r²SCAN predicts that CaPd(CO₃)₂ [R3̄, No. 148] has a shear modulus of 36.9 GPa, a Young's modulus of 98.3 GPa, a Poisson ratio of 0.33, a density of 3.87 g/cm³, a hydrostatic bulk modulus of 92.9 GPa and a universal anisotropy index of 2.1.
r²SCAN+rVV10 predicts that CsSc₃O₅ [C2/m, No. 12] has a shear modulus of 32 GPa and a Young's modulus of 84 GPa.
r²SCAN+rVV10 gives NiTiF₈ [C2/m, No. 12] a shear modulus of 27 GPa and a Young's modulus of 66 GPa.
r²SCAN predicts that UCoGe [Pnma, No. 62] has a shear modulus of 52 GPa and a Young's modulus of 134 GPa.
r²SCAN predicts that LaCo9Si4 [I4/mcm] has a shear modulus of 78.0 GPa, a Young's modulus of 206 GPa, a Poisson ratio of 0.32, a density of 7.49 g/cm³, a hydrostatic bulk modulus of 191 GPa and a universal anisotropy index of 0.38.
r²SCAN+rVV10 predicts that BaSc₂Bi₂ [I4/mmm, No. 139] has a shear modulus of 18.9 GPa, a Young's modulus of 49.0 GPa, a Poisson ratio of 0.30, a density of 6.60 g/cm³, a hydrostatic bulk modulus of 40.1 GPa and a universal anisotropy index of 0.03.
r²SCAN predicts that SrGa₂Si₂O₈ feldspar has a shear modulus of 28.0 GPa, a Young's modulus of 75.7 GPa, a Poisson ratio of 0.35, a density of 3.74 g/cm³, a hydrostatic bulk modulus of 83.8 GPa and a universal anisotropy index of 2.3.
r²SCAN predicts that TlSc₄N₃ [P6₃/mmc, No. 194] has a shear modulus of 102 GPa and a Young's modulus of 247 GPa.